DFT results

AlCu5AgRh [Pmm2, no. 25] by PBEsol+DMFT -> Sommerfeld coefficient γ 7.888 mJ/(mol K²)
ScFeAl5 [P4/mmm] by DFT (r2SCAN) -> energy above the convex hull 15 meV atom⁻¹, cohesive energy 4.18 eV atom⁻¹, N(EF) 0.30 per eV per atom, band value of the electronic specific heat coefficient 4.97 mJ/(mol K²), mass per unit volume 3.43 g/cm³
Zn4NiBa [Immm, no. 71] by DFT (r2SCAN) -> energy above the convex hull 115 meV atom⁻¹, cohesive energy 2.23 eV atom⁻¹, N(EF) 0.46 per eV per atom, band value of the electronic specific heat coefficient 6.54 mJ/(mol K²), mass per unit volume 6.08 g/cm³
W3Ta2Mo [Cmm2, no. 35] by PBEsol+DMFT -> Sommerfeld coefficient γ 7.098 mJ/(mol K²)
AlCoMn2 [F-43m, no. 216] by DFT (r2SCAN) -> constant-volume heat capacity at 50 K 10.8 J/(mol K), constant-volume heat capacity at 100 K 43.6 J/(mol K), constant-volume heat capacity at 200 K 77.6 J/(mol K), constant-volume heat capacity at 298 K 88.8 J/(mol K), constant-volume heat capacity at 600 K 96.8 J/(mol K), constant-volume heat capacity at 1000 K 98.8 J/(mol K)
A15 Nb3Si [Pm-3n, no. 223] by PBEsol+DMFT -> Sommerfeld coefficient γ 13.108 mJ/(mol K²) [expt.: Sommerfeld coefficient = 24 mJ/(mol K²) (A15)]
C15 Ni2Hf by DFT (r2SCAN) -> vibrational entropy S_vib at T = 50 K 13.8 J/(mol K), vibrational entropy S_vib at T = 100 K 38.1 J/(mol K), vibrational entropy S_vib at T = 200 K 78.0 J/(mol K), vibrational entropy S_vib at T = 298 K 105.0 J/(mol K), vibrational entropy S_vib at T = 600 K 155.7 J/(mol K), vibrational entropy S_vib at T = 1000 K 193.5 J/(mol K)
Lu3HfN4 [Pm-3m] by r2SCAN, harmonic -> upper-to-lower edge frequency ratio of the lowest phonon band gap (r2SCAN, 1 if no gap) 1.46, r2SCAN-calculated energy of zero-point motion 57.1 meV atom⁻¹, vibrational contribution to the entropy at 298 K using the r²SCAN functional 181.6 J/(mol K)
In2Ir [I4/mcm, no. 140] by DFT (r2SCAN) -> energy above the convex hull 45 meV atom⁻¹, cohesive energy 4.21 eV atom⁻¹, N(EF) 0.46 per eV per atom, band value of the electronic specific heat coefficient 3.24 mJ/(mol K²), mass per unit volume 11.59 g/cm³, ΔHf (incl. SOC) -0.221 eV atom⁻¹
SnPdTe3 [R-3m, no. 166] by r2SCAN+rVV10, harmonic, at constant volume -> lattice specific heat at 298 K in the harmonic approximation (r2SCAN) 121.5 J/(mol K)
Rb3BAs2 [C2/c, no. 15] by r2SCAN+rVV10 -> vibrational entropy S_vib at T = 50 K 62.4 J/(mol K), vibrational entropy S_vib at T = 100 K 130.8 J/(mol K), vibrational entropy S_vib at T = 200 K 215.4 J/(mol K), vibrational entropy S_vib at T = 298 K 268.8 J/(mol K), vibrational entropy S_vib at T = 600 K 367.8 J/(mol K), vibrational entropy S_vib at T = 1000 K 442.8 J/(mol K)
AuRu2Y3 [P4/mmm, no. 123] by DFT (r2SCAN) -> energy above the convex hull 0.0 meV atom⁻¹, cohesive energy 5.28 eV atom⁻¹, N(EF) 0.49 per eV per atom, band value of the electronic specific heat coefficient 6.96 mJ/(mol K²), mass per unit volume 8.90 g/cm³, ΔHf (incl. SOC) -0.559 eV atom⁻¹
MnGe3S8F48 [C2/m] by a learned potential, harmonic, on a structure that the potential relaxed and DFT didn't -> first phononic band gap edge ratio from a machine-learned interatomic potential (upper/lower, 1 when there is no gap) 1.1, MLIP zero-point energy E_ZPE 67.7 meV atom⁻¹, S_vib (298 K, MLIP) 1440 J/(mol K)
Ni5CaP3 [Cmcm, no. 63] by DFT (r2SCAN) -> energy above the convex hull 0.0 meV atom⁻¹, cohesive energy 4.71 eV atom⁻¹, N(EF) 0.45 per eV per atom, band value of the electronic specific heat coefficient 9.54 mJ/(mol K²), mass per unit volume 6.06 g/cm³
GaAuV4N2 [P-6m2, no. 187] by DFT (r2SCAN) -> energy above the convex hull 74 meV atom⁻¹, cohesive energy 5.12 eV atom⁻¹, N(EF) 0.50 per eV per atom, band value of the electronic specific heat coefficient 9.52 mJ/(mol K²), mass per unit volume 8.58 g/cm³, ΔHf (incl. SOC) -0.808 eV atom⁻¹
Ga2Ru2La7 [Imm2, no. 44] by DFT (r2SCAN) -> energy above the convex hull 65 meV atom⁻¹, cohesive energy 4.55 eV atom⁻¹, N(EF) 0.60 per eV per atom, band value of the electronic specific heat coefficient 15.5 mJ/(mol K²), mass per unit volume 6.87 g/cm³